DFT results

[r2SCAN+rVV10] monoclinic Cu₂Ge₃Te₄ (C2/m): electron effective mass m* = 0.19 m_0
[HSE06] tetragonal Zr₂AgGa (P4/mmm): compression modulus = 112 GPa